Q: What does r2SCAN+rVV10 give for monoclinic silver cobalt indium telluride (AgCo2InTe6) in P2_1/c?
A: The ΔE_f is -0.17 eV atom⁻¹.

Q: What does r2SCAN+U shifted to the HSE06 gap give for tetragonal magnesium manganese uranium oxide (MgMnUO6) in P4_2nm?
A: The static refractive index n(0) is 2.36, the electronic dielectric constant is 5.58, the refractive index n (λ = 589 nm) is 2.50, the long-wavelength Δn is 0.105, the birefringence at a wavelength of 589 nm is 0.094 and the constringence is 12.

Q: What does WC give for rhombohedral ordered Ge0.5Si0.5C in R3m (shear strain of +3.6% between the [1-100] and [0001] directions)?
A: The elastic strain energy is 5.072 meV per atom and the τ_shear is 3.753 GPa.

Task: estimate the DD-RSH-CAM result for Sm at the Pd position in PdGeO₄ in C2/m, monoclinic (remark: 4f levels left out).
Answer: acceptor ionization energy (0/-) 1.73 eV and E_CBM - E(0/-) 2.35 eV